First-principles data

[r²SCAN] ordered Ge0.3125Si0.6875 (Cm): elastic constant (C11) = 186 GPa, elastic constant (C12) = 28.7 GPa, elastic constant (C13) = 52.5 GPa, elastic constant (C22) = 185 GPa, elastic constant (C23) = 54.7 GPa, elastic constant (C33) = 160 GPa
[r²SCAN+rVV10] ordered Mg3As1.5P0.5 (P4_2/nmc): bulk modulus = 56 GPa
[r²SCAN] BaVTeO6 (P-31c): energy above hull = 55 meV/atom, cohesive energy = 5.12 eV/atom, density = 5.10 g/cm³, formation energy with spin-orbit coupling = -2.221 eV/atom
[r²SCAN+U] Cr2Te4O11 (P2_1/c), (001) facet, O termination above O and Te, from the bulk band edges: surface electron affinity = 3.39 eV
[r²SCAN+rVV10] Rb2CdP2Se6 (P21/c): volume = 29.1 Å³/atom
[a learned potential, harmonic, on a structure that the potential relaxed and DFT didn't] NbSbO4 (Pc): lowest optical phonon at Γ (negative if imaginary) by a learned potential = 92 cm⁻¹, highest phonon at Γ without the LO shift by a learned potential = 794 cm⁻¹, lowest phonon among the waves that double the cell (negative if imaginary) by a learned potential = 58 cm⁻¹, most imaginary phonon (negative, or 0 if there is none) by a learned potential = 0 cm⁻¹, top of the phonon spectrum by a learned potential = 867 cm⁻¹, mean phonon frequency by a learned potential = 346 cm⁻¹
[r²SCAN] Sc2AuAl2 (P4/mbm): interband ε2 (0.5 eV) = 54, interband ε2 (0.75 eV) = 39, interband ε2 (1 eV) = 21, interband ε2 (1.25 eV) = 18, interband ε2 (1.5 eV) = 18, interband ε2 (2 eV) = 19
[HSE06] AgPuF6 (P-31c): computed band gap = 1.68 eV
[r²SCAN+rVV10] La8As3Te4S (R-3m): band centre from the Fermi level (filled shells, S 3p) = -4.57 eV
[r²SCAN] SrCaRuO4 (I4mm): log moment slope with log volume = 0.07, hydrostatic bulk modulus = 153 GPa
[PBEsol] Fe2IrAl3 (P4/mmm): energy of formation = -0.57 eV/atom
[r²SCAN] V12Co3Ni (Pmmm): elastic constant (C11) = 430 GPa, elastic constant (C12) = 123 GPa, elastic constant (C13) = 123 GPa, elastic constant (C22) = 429 GPa, elastic constant (C23) = 124 GPa, elastic constant (C33) = 429 GPa